DFT results

Formula; Symmetry; Method; Result
rock-salt YSe; Fm-3m; DFT-PBEsol; "unit cell volume 183.5 Å³; number of atoms in the cell 8; volume per atom 22.94 Å³"
FeSi-type RuSi; P213; PET-MAD-S 1.6 (machine-learned potential); "unit cell volume 104.9 Å³; number of atoms in the cell 8"
BaZn3In; I4mm; PET-MAD-S 1.6 (machine-learned potential); unit cell volume (10 atoms) 237.3 Å³
orthorhombic BaZnOS; Cmcm; revTPSS; "unit cell volume 309.9 Å³; number of formula units Z 4"